Simulation summary

r2SCAN gives HfTiMnIn in P4mm a ħω_p of 3.66 eV, an RMS Fermi velocity of 4.14 ×10⁵ m/s, an electrical resistivity times electron MFP of 16.1 ×10⁻¹⁶ Ω m², a minimum plasma energy ħω_p of 1.56 eV, a max. plasma freq. of 4.34 eV and a resistivity scaling figure of merit ρλ for the best axis of 11.6 ×10⁻¹⁶ Ω m². r2SCAN+rVV10 predicts that BaAg$_{2}$SiTeSe$_{3}$ in P1 has an Ag 4d orbital occupancy per atom of 9.9, a normalized first moment of the occupied Ag 4d projected density of states about the VBM of -4.53 eV, a Ba 5p orbital occupancy per atom of 6.0, a normalized first moment of the occupied Ba 5p projected density of states about the VBM of -13.98 eV, a Si 3p orbital occupancy per atom of 2.3 and a Te 5s orbital occupancy per atom of 1.8. r2SCAN+U gives BaFe2Si2O7 in P21/c a m$_{h}$* (∥ c) of 2.0 mₑ. r2SCAN+rVV10 predicts that LiTlHPO3 in C2 has a bulk/shear modulus ratio of 2.70, a P-wave velocity V$_{P}$ of 2.96 km s⁻¹, a transverse speed of sound of 1.48 km s⁻¹, a mean sound speed of 1.66 km s⁻¹, a Debye temperature T$_{D}$ of 207 K and a minimum lattice thermal conductivity of 0.58 W/m·K. r2SCAN+U gives Mn$_{7}$CrO$_{16}$ in P2/m an electron DOS effective mass of 5.5 mₑ, an effective density of states at the conduction band edge at 300 K of 3.2e+20 cm⁻³, an energy offset of the next same-spin conduction band of 1.20 eV, an energy separation to the opposite-spin conduction band minimum of 1.17 eV, a m$_{h}$ of 6.1 mₑ and a valence-band density-of-states effective mass of 5.7 mₑ. r2SCAN+rVV10 with HSE06 band edges predicts that a Ga$_{\mathrm{i}}$ center in CaGa$_{2}$Se$_{4}$ in I422 has a zero-phonon energy for electron capture at a centre of charge +2 of 2.46 eV, a structural relaxation energy after a defect of charge +2 captures an electron of 0.53 eV, a mean energy of the phonons coupled to electron capture by a center of charge +2 of 17 meV, a lower limit of the Huang-Rhys parameter for electron capture at q = +2 of 31.7, a classical barrier for electron capture by multiphonon emission at a center of charge +2 of 1.76 eV and a luminescence band maximum for radiative capture of an electron by the defect with charge +2 of 1.93 eV. HSE06 predicts that a C$_{\mathrm{i}}$ center in amorphous aluminum-hafnium-oxygen (25 at.% Al, 12.5 at.% Hf and 62.5 at.% O) (remark: this method missed its lab check; a learned potential made the glass; only 3 of 6 sites gave a value) has a spread (1σ) across sites of the vertical defect level above E$_{v}$ for charge +2 to +3 of 0.34 eV. r2SCAN shifted to the HSE06 gap gives PdAuF$_{5}$ in C2/c a RI at 589 nm (vibration direction 4° from a) of 2.17, a refractive index n along [010] at λ = 589 nm of 4.39 and an index of refraction at 589 nm almost perpendicular to the ab-plane of 5.84. r2SCAN with HSE06 band edges gives a Si$_{\mathrm{Al}}$ center in K$_{2}$LiAlP$_{2}$ in Ibam an unpaired-electron count n$_{unp}$ at a net charge of +1 of 0.00, an unpaired-electron count n$_{unp}$ at a net charge of 0 of 1 and an unpaired-electron count n$_{unp}$ at a net charge of -1 of 0.00. r2SCAN predicts that Cs$_{3}$PdH$_{7}$ in P4/mbm has a ΔE$_{hull}$ of 3 meV per atom, a cohesive energy of 2.33 eV atom⁻¹ and a ρ of 3.87 g/cm^3. MACE-MPA-0 (machine-learned potential) predicts that VAu4 in I4/mmm has an average volume per atom of 17.2 Å³/atom. r2SCAN predicts that CrPd8Au2 in C2/m has a magnetization of 0.18 T and a Fermi-level spin polarization of 49 %. r2SCAN+SOC gives p-type carriers in Ba$_{4}$Nb$_{2}$O$_{9}$ in P6$_{3}$/m (remark: The holes are so heavy that they may hop rather than move in bands, which the calculation assumes) a thermopower at 900 K for a doping level of 1e+18 cm⁻³ of 835 uV/K, a thermopower at 900 K for a doping level of 1e+19 cm⁻³ of 636 uV/K, a thermopower at 900 K for a doping level of 1e+20 cm⁻³ of 438 uV/K and a thermopower at 900 K for a doping level of 1e+21 cm⁻³ of 239 uV/K. r2SCAN predicts that L12 CoNi3 in Pm-3m has a ħω_p of 7.16 eV, an RMS Fermi velocity of 3.99 ×10⁵ m/s, an electrical resistivity times electron MFP of 5.25 ×10⁻¹⁶ Ω m² and a current spin polarisation P of 46 %. PBEsol gives GaAl5N6 in P3m1 (-2% uniaxial strain along [0001]) an average volume per atom of 10.5 Å³/atom. r2SCAN predicts that a H$_{\mathrm{i}}$ center in Tm$_{2}$ZrNi$_{2}$ in P$\bar{1}$ (remark: 4f moments left out) has a binding energy of an extra hydrogen atom to the host lattice of 1.09 eV, a ΔV on adding one H atom of -1.4 Å³ and a change in total cell magnetisation on addition of one hydrogen atom of 0.00 Bohr magnetons.